LiAm2O3 [Immm] was studied in r2SCAN, where its E above hull equals 4 meV atom⁻¹, its cohesive energy equals 5.22 eV per atom, its density of states at the Fermi energy equals 0.67 per eV per atom, its bare linear specific-heat coefficient γb equals 9.48 mJ/(mol K²), its mass density equals 11.18 g/cm3 and its DFT+SOC formation energy equals -2.796 eV per atom. Within r2SCAN, V6Cr5Ru [Immm] is found to have an E above hull of 32 meV atom⁻¹, a cohesive energy of 4.41 eV per atom, a density of states at the Fermi energy of 0.72 per eV per atom, a bare linear specific-heat coefficient γb of 20.5 mJ/(mol K²) and a mass density of 7.19 g/cm3. YFeAl5 [P4/mmm] was studied in r2SCAN, where its E above hull equals 37 meV atom⁻¹, its cohesive energy equals 4.17 eV per atom, its density of states at the Fermi energy equals 0.28 per eV per atom, its bare linear specific-heat coefficient γb equals 4.62 mJ/(mol K²) and its mass density equals 3.79 g/cm3. Within r2SCAN, Ti4CoRh3 [P4/mmm] is found to have an E above hull of 16 meV atom⁻¹, a cohesive energy of 5.67 eV per atom, a density of states at the Fermi energy of 0.89 per eV per atom, a bare linear specific-heat coefficient γb of 16.80 mJ/(mol K²) and a mass density of 8.07 g/cm3. Within r2SCAN, Cu5Au2Al2 [C2/m] is found to have an E above hull of 76 meV atom⁻¹, a cohesive energy of 3.86 eV per atom, a density of states at the Fermi energy of 0.28 per eV per atom, a bare linear specific-heat coefficient γb of 6.03 mJ/(mol K²), a mass density of 10.24 g/cm3 and a DFT+SOC formation energy of -0.154 eV per atom. Lu2Fe2O7 [Fd-3m] was studied in r2SCAN+U, where its E above hull equals 30 meV atom⁻¹, its density of states at the Fermi energy equals 0.18 per eV per atom, its bare linear specific-heat coefficient γb equals 4.7 mJ/(mol K²) and its mass density equals 7.82 g/cm3. Within r2SCAN, Zr6CoPd2 [P-62m] is found to have an E above hull of 72 meV atom⁻¹, a cohesive energy of 5.56 eV per atom, a density of states at the Fermi energy of 0.79 per eV per atom, a bare linear specific-heat coefficient γb of 16.65 mJ/(mol K²) and a mass density of 7.72 g/cm3. YB2C [P42/mbc] was studied in r2SCAN, where its E above hull equals 0.0 meV atom⁻¹, its cohesive energy equals 6.64 eV per atom, its density of states at the Fermi energy equals 0.12 per eV per atom, its bare linear specific-heat coefficient γb equals 1.12 mJ/(mol K²) and its mass density equals 4.72 g/cm3. Sc5Ga2Sb [I4/mcm] was studied in r2SCAN, where its E above hull equals 9 meV atom⁻¹, its cohesive energy equals 4.28 eV per atom, its density of states at the Fermi energy equals 0.83 per eV per atom, its bare linear specific-heat coefficient γb equals 15.60 mJ/(mol K²), its mass density equals 4.70 g/cm3 and its DFT+SOC formation energy equals -0.730 eV per atom. Within r2SCAN, Ba3Pd2 [R-3c] is found to have an E above hull of 41 meV atom⁻¹, a cohesive energy of 3.33 eV per atom, a density of states at the Fermi energy of 0.51 per eV per atom, a bare linear specific-heat coefficient γb of 5.95 mJ/(mol K²) and a mass density of 5.18 g/cm3. NiCoSe4 [P21/c] was studied in r2SCAN, where its E above hull equals 12 meV atom⁻¹, its cohesive energy equals 3.57 eV per atom, its density of states at the Fermi energy equals 0.23 per eV per atom, its bare linear specific-heat coefficient γb equals 3.30 mJ/(mol K²) and its mass density equals 6.81 g/cm3. Within r2SCAN+rVV10, Ni3IrTe8 [C2/m] is found to have an E above hull of 5 meV atom⁻¹, a cohesive energy of 3.79 eV per atom, a density of states at the Fermi energy of 0.41 per eV per atom, a bare linear specific-heat coefficient γb of 11.6 mJ/(mol K²), a mass density of 8.28 g/cm3 and a DFT+SOC formation energy of -0.260 eV per atom. Within r2SCAN+U+rVV10, Mn3InI8 [R-3m] is found to have an E above hull of 34 meV atom⁻¹, a density of states at the Fermi energy of 0.23 per eV per atom, a bare linear specific-heat coefficient γb of 6.5 mJ/(mol K²), a mass density of 5.10 g/cm3 and a DFT+SOC formation energy of -0.733 eV per atom. Within r2SCAN, KRh2SbP [I4mm] is found to have an E above hull of 8 meV atom⁻¹, a cohesive energy of 4.26 eV per atom, a density of states at the Fermi energy of 0.27 per eV per atom, a bare linear specific-heat coefficient γb of 3.25 mJ/(mol K²), a mass density of 5.82 g/cm3 and a DFT+SOC formation energy of -0.729 eV per atom. Within r2SCAN, Cu3AuZn2 [C2/c] is found to have an E above hull of 87 meV atom⁻¹, a cohesive energy of 3.05 eV per atom, a density of states at the Fermi energy of 0.33 per eV per atom, a bare linear specific-heat coefficient γb of 4.62 mJ/(mol K²), a mass density of 10.69 g/cm3 and a DFT+SOC formation energy of -0.047 eV per atom. La18Co28In3 [I4/mmm] was studied in r2SCAN, where its E above hull equals 33 meV atom⁻¹, its cohesive energy equals 4.39 eV per atom, its density of states at the Fermi energy equals 0.61 per eV per atom, its bare linear specific-heat coefficient γb equals 70.1 mJ/(mol K²) and its mass density equals 7.42 g/cm3. ScTi5In2 [Amm2] was studied in r2SCAN, where its E above hull equals 39 meV atom⁻¹, its cohesive energy equals 4.23 eV per atom, its density of states at the Fermi energy equals 0.60 per eV per atom, its bare linear specific-heat coefficient γb equals 11.36 mJ/(mol K²) and its mass density equals 5.49 g/cm3. Ag13Al2 [P-1] was studied in r2SCAN, where its E above hull equals 21 meV atom⁻¹, its cohesive energy equals 2.99 eV per atom, its density of states at the Fermi energy equals 0.26 per eV per atom, its bare linear specific-heat coefficient γb equals 9.2 mJ/(mol K²) and its mass density equals 9.50 g/cm3. Within r2SCAN+rVV10, In3Se2 [Fdd2] is found to have an E above hull of 99 meV atom⁻¹, a cohesive energy of 3.09 eV per atom, a density of states at the Fermi energy of 0.15 per eV per atom, a bare linear specific-heat coefficient γb of 1.80 mJ/(mol K²) and a mass density of 6.55 g/cm3. Within r2SCAN, Ta2Nb5Sn [I4/mmm] is found to have an E above hull of 89 meV atom⁻¹, a cohesive energy of 6.47 eV per atom, a density of states at the Fermi energy of 1.08 per eV per atom, a bare linear specific-heat coefficient γb of 20.48 mJ/(mol K²), a mass density of 10.6 g/cm3 and a DFT+SOC formation energy of -0.057 eV per atom. Within r2SCAN, SrAl2Ge2 [Pnma] is found to have an E above hull of 44 meV atom⁻¹, a cohesive energy of 3.79 eV per atom, a density of states at the Fermi energy of 0.04 per eV per atom, a bare linear specific-heat coefficient γb of 0.50 mJ/(mol K²) and a mass density of 4.17 g/cm3. CaCu8Zn4 [I4/mmm] was studied in r2SCAN, where its E above hull equals 45 meV atom⁻¹, its cohesive energy equals 3.10 eV per atom, its density of states at the Fermi energy equals 0.34 per eV per atom, its bare linear specific-heat coefficient γb equals 10.4 mJ/(mol K²) and its mass density equals 7.58 g/cm3. Within r2SCAN, ScNi2Al3 [P6/mmm] is found to have an E above hull of 31 meV atom⁻¹, a cohesive energy of 4.67 eV per atom, a density of states at the Fermi energy of 0.40 per eV per atom, a bare linear specific-heat coefficient γb of 5.70 mJ/(mol K²) and a mass density of 4.56 g/cm3. Within r2SCAN, LaCu2GeN [Cmcm] is found to have an E above hull of 108 meV atom⁻¹, a cohesive energy of 4.66 eV per atom, a density of states at the Fermi energy of 0.35 per eV per atom, a bare linear specific-heat coefficient γb of 4.10 mJ/(mol K²) and a mass density of 7.54 g/cm3.